TaPO₂N₂ (space group I4₁md) by a learned potential, quasi-harmonic to first order, on a structure that the potential relaxed and DFT didn't → orientationally averaged coefficient of linear thermal expansion α at 300 K from a machine-learned interatomic potential 3.0 ppm/K, mean αL (ML potential, 300–1000 K) 4.1 ppm/K, average Grüneisen parameter at 300 K from a machine-learning potential 0.87, thermal pressure coefficient at 300 K from a machine-learning potential 2.22 MPa/K, αa(300 K) from a machine-learned interatomic potential 3.0 ppm/K, linear thermal expansion coefficient along the b axis at 300 K from a machine-learned potential 3.0 ppm/K
Y₂Zn₁₇ (space group R3̄m) by a learned potential, quasi-harmonic to first order, on a structure that the potential relaxed and DFT didn't → orientationally averaged coefficient of linear thermal expansion α at 300 K from a machine-learned interatomic potential 19.4 ppm/K, average Grüneisen parameter at 300 K from a machine-learning potential 1.96, thermal pressure coefficient at 300 K from a machine-learning potential 4.92 MPa/K, αa(300 K) from a machine-learned interatomic potential 20.2 ppm/K, linear thermal expansion coefficient along the b axis at 300 K from a machine-learned potential 20.2 ppm/K, αc (300 K, MLIP) 18.0 ppm/K
Zr₃N (space group P6₃/mmc) by PET-OMAD, quasi-harmonic to first order (on a structure that the potential relaxed and DFT didn't) → orientationally averaged coefficient of linear thermal expansion α at 300 K from a machine-learned interatomic potential 7.5 ppm/K, mean αL (ML potential, 300–1000 K) 8.1 ppm/K, average Grüneisen parameter at 300 K from a machine-learning potential 1.25, αa(300 K) from a machine-learned interatomic potential 6.1 ppm/K, linear thermal expansion coefficient along the b axis at 300 K from a machine-learned potential 6.1 ppm/K, αc (300 K, MLIP) 10.2 ppm/K
Y₂S₃ (space group R3̄c) by PET-OMAD, quasi-harmonic to first order (on a structure that the potential relaxed and DFT didn't) → orientationally averaged coefficient of linear thermal expansion α at 300 K from a machine-learned interatomic potential 9.1 ppm/K, mean αL (ML potential, 300–1000 K) 9.8 ppm/K, average Grüneisen parameter at 300 K from a machine-learning potential 1.30, αa(300 K) from a machine-learned interatomic potential 6.2 ppm/K, linear thermal expansion coefficient along the b axis at 300 K from a machine-learned potential 6.2 ppm/K, αc (300 K, MLIP) 15.0 ppm/K
BaCo₆Ni₆B₆ (space group R3̄m) by a learned potential, quasi-harmonic to first order, on a structure that the potential relaxed and DFT didn't → orientationally averaged coefficient of linear thermal expansion α at 300 K from a machine-learned interatomic potential 8.6 ppm/K, mean αL (ML potential, 300–1000 K) 9.9 ppm/K, average Grüneisen parameter at 300 K from a machine-learning potential 1.44, thermal pressure coefficient at 300 K from a machine-learning potential 4.76 MPa/K, αa(300 K) from a machine-learned interatomic potential 9.2 ppm/K, linear thermal expansion coefficient along the b axis at 300 K from a machine-learned potential 9.2 ppm/K
La₄Sn₃ (space group I4̄3d) by a learned potential, quasi-harmonic to first order, on a structure that the potential relaxed and DFT didn't → orientationally averaged coefficient of linear thermal expansion α at 300 K from a machine-learned interatomic potential 10.0 ppm/K, mean αL (ML potential, 300–1000 K) 10.1 ppm/K, average Grüneisen parameter at 300 K from a machine-learning potential 1.32, thermal pressure coefficient at 300 K from a machine-learning potential 1.63 MPa/K, αa(300 K) from a machine-learned interatomic potential 10.0 ppm/K, linear thermal expansion coefficient along the b axis at 300 K from a machine-learned potential 10.0 ppm/K
Li₄Ni₃Zn₃ (space group R3m) by PET-OMat, quasi-harmonic to first order (on a structure that the potential relaxed and DFT didn't) → orientationally averaged coefficient of linear thermal expansion α at 300 K from a machine-learned interatomic potential 22.8 ppm/K, average Grüneisen parameter at 300 K from a machine-learning potential 1.64, αa(300 K) from a machine-learned interatomic potential 22.2 ppm/K, linear thermal expansion coefficient along the b axis at 300 K from a machine-learned potential 22.2 ppm/K, αc (300 K, MLIP) 24.1 ppm/K
TlF3 (space group Pnma) by PET-OMAD, quasi-harmonic to first order (on a structure that the potential relaxed and DFT didn't) → orientationally averaged coefficient of linear thermal expansion α at 300 K from a machine-learned interatomic potential 25.5 ppm/K, average Grüneisen parameter at 300 K from a machine-learning potential 1.49, αa(300 K) from a machine-learned interatomic potential -3.4 ppm/K, linear thermal expansion coefficient along the b axis at 300 K from a machine-learned potential 35.8 ppm/K, αc (300 K, MLIP) 44.1 ppm/K
Cr₂Ni₃B₄ (space group Immm) by a learned potential, quasi-harmonic to first order, on a structure that the potential relaxed and DFT didn't → orientationally averaged coefficient of linear thermal expansion α at 300 K from a machine-learned interatomic potential 8.5 ppm/K, mean αL (ML potential, 300–1000 K) 10.2 ppm/K, average Grüneisen parameter at 300 K from a machine-learning potential 1.69, thermal pressure coefficient at 300 K from a machine-learning potential 5.98 MPa/K, αa(300 K) from a machine-learned interatomic potential 9.6 ppm/K, linear thermal expansion coefficient along the b axis at 300 K from a machine-learned potential 9.2 ppm/K
Cr₈Al₃B₆ (space group Cmmm) by a learned potential, quasi-harmonic to first order, on a structure that the potential relaxed and DFT didn't → orientationally averaged coefficient of linear thermal expansion α at 300 K from a machine-learned interatomic potential 7.4 ppm/K, mean αL (ML potential, 300–1000 K) 8.9 ppm/K, average Grüneisen parameter at 300 K from a machine-learning potential 1.38, thermal pressure coefficient at 300 K from a machine-learning potential 4.19 MPa/K, αa(300 K) from a machine-learned interatomic potential 6.2 ppm/K, linear thermal expansion coefficient along the b axis at 300 K from a machine-learned potential 8.2 ppm/K
BaMg₂Sb₂ (space group P3̄m1) by a learned potential, quasi-harmonic to first order, on a structure that the potential relaxed and DFT didn't → orientationally averaged coefficient of linear thermal expansion α at 300 K from a machine-learned interatomic potential 11.6 ppm/K, mean αL (ML potential, 300–1000 K) 12.0 ppm/K, average Grüneisen parameter at 300 K from a machine-learning potential 1.17, thermal pressure coefficient at 300 K from a machine-learning potential 1.45 MPa/K, αa(300 K) from a machine-learned interatomic potential 10.6 ppm/K, linear thermal expansion coefficient along the b axis at 300 K from a machine-learned potential 10.6 ppm/K
Tb₂Rh₂In (space group Immm) by a learned potential, quasi-harmonic to first order, on a structure that the potential relaxed and DFT didn't → orientationally averaged coefficient of linear thermal expansion α at 300 K from a machine-learned interatomic potential 10.4 ppm/K, mean αL (ML potential, 300–1000 K) 10.6 ppm/K, average Grüneisen parameter at 300 K from a machine-learning potential 1.78, thermal pressure coefficient at 300 K from a machine-learning potential 3.42 MPa/K, αa(300 K) from a machine-learned interatomic potential 4.9 ppm/K, linear thermal expansion coefficient along the b axis at 300 K from a machine-learned potential 9.6 ppm/K